DFT-PBEsol predicts that Zn$_{2}$SnSiP$_{4}$ (space group I-4) has a calculated largest energy gap near the Fermi level of 1.077 eV and a calculated HOMO-LUMO energy gap ΔE$_{HL}$ of 1.077 eV. r2SCAN+D3(BJ)-ATM predicts that In at the Ir position in Ca$_{4}$IrO$_{6}$ (space group R-3c) (substituted fraction x = 1/4) has a calculated largest energy gap near the Fermi level of 2.820 eV and a calculated HOMO-LUMO energy gap ΔE$_{HL}$ of 0.000 eV. DD-r2SCANH predicts that In at the Pb position in SbPbF$_{7}$ (space group P-1) (substituted fraction x = 1/4) (remark: doubtful) has a calculated largest energy gap near the Fermi level of 4.089 eV. DFT-HSE06 gives Br at the Se position in PbSnSSe (space group P2$_{1}$/m) (substituted fraction x = 1/8) (remark: doubtful: the cells may differ in a second way, such as a distortion that only some of them made, so their differences needn't come from the stated change) a calculated largest energy gap near the Fermi level of 0.511 eV and a calculated HOMO-LUMO energy gap ΔE$_{HL}$ of 0.000 eV.